DFT results

compound  symmetry  method  remark  net magnetic moment [μB/formula unit]
Tm3Al5O12  Ia-3d  r2SCAN  4f moments left out  0.00
CuAl2-type FeSn$_2$  -  r2SCAN  -  0.00
MnGe  P213  PBEsol  other calculations of this phase find no net moment  1.88
URu2Si2  I4/mmm  rVV10  in its own antiferromagnetic order  0.00